Computed values

[r2SCAN+SOC] CrNi14Si (#123): spin magnetisation = 0.33 T